{"compound": "Hf6IrSn", "space_group": "R-3", "method": "DFT (r2SCAN)", "real permittivity ε′ at 633 nm": 1.6, "optical dielectric constant (imaginary part, 633 nm)": 24}
{"compound": "GaNbRu", "space_group": "P-62m", "method": "DFT (r2SCAN)", "real permittivity ε′ at 633 nm": 16, "optical dielectric constant (imaginary part, 633 nm)": 39}
{"compound": "N2PTi3", "space_group": "P63/mmc", "method": "DFT (r2SCAN)", "real permittivity ε′ at 633 nm": -17, "optical dielectric constant (imaginary part, 633 nm)": 16}
{"compound": "Pt3Cu2Zn4", "space_group": "C2/m", "method": "DFT (r2SCAN)", "real permittivity ε′ at 633 nm": -11, "optical dielectric constant (imaginary part, 633 nm)": 13}
{"compound": "BaIn2Ir", "space_group": "Cmcm", "method": "DFT (r2SCAN)", "real permittivity ε′ at 633 nm": -3.4, "optical dielectric constant (imaginary part, 633 nm)": 14}
{"compound": "V (vanadium)", "space_group": "Pm-3n", "method": "DFT (r2SCAN)", "real permittivity ε′ at 633 nm": -2.7, "optical dielectric constant (imaginary part, 633 nm)": 30}
{"compound": "B12CaLa", "space_group": "P4/mmm", "method": "DFT (r2SCAN)", "real permittivity ε′ at 633 nm": 6.0, "optical dielectric constant (imaginary part, 633 nm)": 0.68}
{"compound": "La3IrS2", "space_group": "I4/mmm", "method": "r2SCAN+rVV10", "real permittivity ε′ at 633 nm": 4.5, "optical dielectric constant (imaginary part, 633 nm)": 6.6}